Calculated properties

Formula, Space group, Theory, Result
FrGaGe, P-6m2, DFT-r2SCAN, sunlight absorbed by an opaque piece 63 %; daylight through a 10 nm film 49 %; width of hyperbolic range 0.00 eV; mean interband ε2 from 800 to 2500 nm 15
BaMg4Ge2Si, P4/mmm, DFT-r2SCAN, sunlight absorbed by an opaque piece 54 %; daylight through a 10 nm film 18 %; width of hyperbolic range 0.00 eV; mean interband ε2 from 800 to 2500 nm 4.4
BaPtAsO6, P312, DFT-r2SCAN, sunlight absorbed by an opaque piece 85 %; daylight through a 10 nm film 85 %; mean interband ε2 from 800 to 2500 nm 1.8
TiTe (titanium monotelluride), I4_1md, DFT-r2SCAN, sunlight absorbed by an opaque piece 51 %; daylight through a 10 nm film 29 %; width of hyperbolic range 0.00 eV; mean interband ε2 from 800 to 2500 nm 32
VFeBeGa, F-43m, DFT-r2SCAN, sunlight absorbed by an opaque piece 42 %; daylight through a 10 nm film 18 %; mean interband ε2 from 800 to 2500 nm 43
La4GeAs2Te, P2/m, r²SCAN+rVV10, sunlight absorbed by an opaque piece 64 %; daylight through a 10 nm film 47 %; width of hyperbolic range 0.00 eV; mean interband ε2 from 800 to 2500 nm 14
ZrTi2Ni4P4, Pm, DFT-r2SCAN, sunlight absorbed by an opaque piece 47 %; daylight through a 10 nm film 23 %; width of hyperbolic range 0.00 eV; mean interband ε2 from 800 to 2500 nm 32
Nb2RuSi2, P4/mbm, DFT-r2SCAN, sunlight absorbed by an opaque piece 46 %; daylight through a 10 nm film 16 %; width of hyperbolic range 0.00 eV; mean interband ε2 from 800 to 2500 nm 31
Ba2Cu2AsP, P-6m2, DFT-r2SCAN, sunlight absorbed by an opaque piece 64 %; daylight through a 10 nm film 33 %; width of hyperbolic range 0.00 eV; mean interband ε2 from 800 to 2500 nm 1.3
HgCdTeS, R3m, r²SCAN+rVV10, sunlight absorbed by an opaque piece 72 %; daylight through a 10 nm film 54 %; width of hyperbolic range 0.00 eV; mean interband ε2 from 800 to 2500 nm 1.8